DFT results

DFT-PBEsol predicts that monoclinic Ba4SiI4 (C2/m, No. 12) has a cell volume V of 833.6 Å³ and a number of formula units Z of 2.
MACE-MPA-0 (machine-learned potential) predicts that rhombohedral NiBi2HfO6 (R3, No. 146) has a cell volume V (hexagonal axes) of 408.3 Å³ and a number of atoms in the cell of 30.
r2SCAN+U gives monoclinic NaCa3Mg3FeSi8O24 (P2, No. 3) a cell volume V of 437.2 Å³ and a number of atoms in the cell of 40.
r2SCAN+rVV10 gives trigonal Li4P2S6 (P-31m, No. 162) a cell volume V of 207.0 Å³ and a number of atoms in the cell of 12.
PET-OMat-S+D3(BJ) (machine-learned potential) gives orthorhombic BAl3As4 (Amm2, No. 38) a cell volume V of 327.0 Å³, a number of formula units Z of 2 and a volume per atom of 20.44 Å³.
MACE-MPA-0 (machine-learned potential) gives orthorhombic FeGaSn (Pmmm, No. 47) (remark: not the ground state) a cell volume V (3 atoms) of 53.04 Å³.
hybrid DFT (HSE06) predicts that tetragonal Y3Pd2Ga (P4/mmm, No. 123) has a cell volume V (Z = 1) of 132.5 Å³.
PET-MAD-S 1.6+D3(BJ) (machine-learned potential) gives wurtzite AlP (P63mc, No. 186) a cell volume V of 81.26 Å³, a number of formula units Z of 2 and a volume per atom of 20.31 Å³.
hybrid DFT (HSE06) predicts that Li2MgCdSb2 (P-4m2) has a cell volume V of 147.2 Å³ and a number of atoms in the cell of 6.
DFT-PBE predicts that hexagonal ZnSiN2 (P-6m2, No. 187) has a cell volume V of 41.37 Å³ and a number of formula units Z of 1.
HSE06+D3(BJ) gives orthorhombic TaNbF8 (Cmmm, No. 65) a cell volume V (20 atoms) of 271.3 Å³.
DFT-PBEsol gives InAl7As8 (Pmm2) a cell volume V of 376.3 Å³ and a number of atoms in the cell of 16.
DFT (r2SCAN) gives hexagonal NdPdAs (P63/mmc, No. 194) a cell volume V of 128.8 Å³ and a number of atoms in the cell of 6.
MACE-MPA-0 (machine-learned potential) gives rhombohedral Hf2Ta3V2C7 (R3m, No. 160) a cell volume V (hexagonal axes) of 459.3 Å³ and a number of atoms in the cell of 42.
N12 gives Cu4Cd2Ge2SeSTe6 (Cm) a cell volume V of 843.0 Å³ and a number of formula units Z of 2.
DFT-PBEsol predicts that alpha-Mg3Sb2 has a cell volume V of 129.1 Å³ and a number of atoms in the cell of 5.